Laboratory data

As measured, BiFeO3 (rhombohedrally distorted perovskite, R3c, 30 atoms per cell, 298 K, hexagonal axes) is found to have a unit-cell volume of 374 Å³.